Computed values

compound	symmetry	functional	result
trigonal KMnIrO6	No. 149	r2SCAN	formation energy relative to the convex hull 75 meV/atom; atomisation energy per atom 4.44 eV per atom; electronic DOS g(EF) 0.23 per eV per atom; Sommerfeld parameter γ from the bare DOS at EF 4.95 mJ/(mol K²); theoretical density 4.84 g/cm3; spin-orbit-corrected formation energy per atom -1.311 eV per atom
cubic FeRh7	No. 225	r2SCAN	formation energy relative to the convex hull 0.0 meV/atom; atomisation energy per atom 5.41 eV per atom; electronic DOS g(EF) 0.90 per eV per atom; Sommerfeld parameter γ from the bare DOS at EF 16.96 mJ/(mol K²); theoretical density 11.84 g/cm3
orthorhombic LaRuZn4	No. 65	r2SCAN	formation energy relative to the convex hull 107 meV/atom; atomisation energy per atom 2.90 eV per atom; electronic DOS g(EF) 0.46 per eV per atom; Sommerfeld parameter γ from the bare DOS at EF 6.48 mJ/(mol K²); theoretical density 6.91 g/cm3
NiPt2	P-3m1	r2SCAN	formation energy relative to the convex hull 0.0 meV/atom; atomisation energy per atom 5.47 eV per atom; electronic DOS g(EF) 0.48 per eV per atom; Sommerfeld parameter γ from the bare DOS at EF 3.42 mJ/(mol K²); theoretical density 17.59 g/cm3; spin-orbit-corrected formation energy per atom -0.118 eV per atom